Calculated properties

We ran r2SCAN+rVV10 on InPS4 (C2/m, No. 12) and found that its cell volume V (24 atoms) is 546.5 Å³ and its volume per atom is 22.77 Å³.
When LiCuGa2S4 (I-4) is calculated with rev-vdW-DF2, the cell volume V is 312.7 Å³ and the number of atoms in the cell is 16.
We ran DFT-r2SCAN on C15 NbCr2 (Fd-3m) and found that its cell volume V is 330.0 Å³ and its number of formula units Z is 8.
When vanadium titanium germanide (V3Ti2Ge3) (P6_3/mcm, No. 193) is calculated with PET-OMat-S (machine-learned potential), the cell volume V is 240.5 Å³ and the number of formula units Z is 2.
We ran DFT-r2SCAN on Sc3As2Se (Pmmn) and found that its cell volume V (12 atoms) is 246.0 Å³.
When AuZnGe (F-43m) is calculated with DFT-r2SCAN, the cell volume V is 224.3 Å³ and the number of atoms in the cell is 12.
We ran DFT-r2SCAN on MgBeSi2P4 (I-4, No. 82) and found that its cell volume V is 299.8 Å³ and its number of formula units Z is 2.
When cadmium manganese oxide (CdMn2O4) (Fddd, No. 70) is calculated with r2SCAN+U, the cell volume V is 672.0 Å³, the number of formula units Z is 8 and the volume per atom is 12.00 Å³.
We ran DFT-r2SCAN on Ni2RuRe3O11F (Cm) and found that its cell volume V (Z = 2) is 375.8 Å³.
When TiAu6Ag (C2/m) is calculated with optPBE-vdW, the cell volume V is 285.8 Å³ and the number of formula units Z is 2.
When intermetallic NiAl2 (P-3m1, No. 164) is calculated with DFT (LDA), the cell volume V (3 atoms) is 38.78 Å³.
When potassium neodymium cobalt silicide (KNd12Co12Si12) (Cmmm, No. 65) is calculated with r2SCAN+rVV10, the cell volume V is 1575 Å³ and the number of formula units Z is 2.
We ran DFT-PBEsol on scandium sulfide (Sc2S3) (Pbcn, No. 60) and found that its cell volume V is 397.9 Å³ and its number of atoms in the cell is 20.
We ran SevenNet-l3i5 (machine-learned potential) on Ta2MoCo9 (R3m) and found that its cell volume V (hexagonal axes, 36 atoms) is 427.8 Å³ and its volume per atom is 11.88 Å³.
We ran SCAN+rVV10 on L12 NbAl3 and found that its cell volume V is 62.19 Å³ and its number of atoms in the cell is 4.
When VO2 (Pbcn) is calculated with DFT-PBEsol, the cell volume V is 114.0 Å³ and the number of formula units Z is 4.
When intermetallic LiRuPdIn (F-43m, No. 216) is calculated with WC, the cell volume V is 243.2 Å³ and the number of atoms in the cell is 16.
When gallium ruthenium oxide (Ga5RuO4) (P-1, No. 2) is calculated with DFT-r2SCAN, the cell volume V is 920.8 Å³ and the number of formula units Z is 8.
We ran DFT-PBE on zinc-blende AlSb and found that its cell volume V is 241.1 Å³ and its number of formula units Z is 4.
We ran DFT-r2SCAN on YSc2AlInN5 (Cm) and found that its cell volume V (Z = 2) is 235.0 Å³ and its volume per atom is 11.75 Å³.
When zirconium iridium phosphide (Zr26IrP27) (Fm-3m, No. 225) is calculated with DFT-r2SCAN, the cell volume V is 3977 Å³ and the number of formula units Z is 4.
When RhAsS (Pmn2_1, No. 31) is calculated with DFT-r2SCAN, the cell volume V (Z = 2) is 101.0 Å³ and the volume per atom is 16.83 Å³.
We ran DFT (LDA) on magnesium platinum palladium boride (Mg2Pt4Pd2B) (I4/mmm, No. 139) and found that its cell volume V (18 atoms) is 254.1 Å³.
When columbite-type SnO2 is calculated with DFT (LDA), the cell volume V is 142.3 Å³, the number of formula units Z is 4 and the volume per atom is 11.86 Å³.
We ran optB88-vdW on hexagonal YSi2 and found that its cell volume V is 58.01 Å³ and its number of atoms in the cell is 3.
We ran PET-OMat-S (machine-learned potential) on ordered HfGe0.5Si0.5S (P-4m2, No. 115) and found that its cell volume V (6 atoms) is 102.5 Å³.
When intermetallic CuZn3 (I4/mmm, No. 139) is calculated with DFT-PBEsol, the cell volume V (8 atoms) is 103.4 Å³.
We ran r2SCAN+rVV10 on C29H20CoN2O3P (C2, No. 5) and found that its cell volume V (112 atoms) is 1191 Å³ and its volume per atom is 10.63 Å³.
We ran DFT-PBEsol on half-Heusler LiInSi and found that its cell volume V is 237.9 Å³ and its number of formula units Z is 4.
When YSc2Hf (C2/m) is calculated with DFT-r2SCAN, the cell volume V (16 atoms) is 421.9 Å³.
When Sc2MgGeP4 (P2_1, No. 4) is calculated with r2SCAN+rVV10, the cell volume V (Z = 2) is 329.6 Å³.
We ran GFN1-xTB (tight binding) on intermetallic W7Mo (Pm-3, No. 200) and found that its cell volume V is 143.2 Å³ and its number of formula units Z is 1.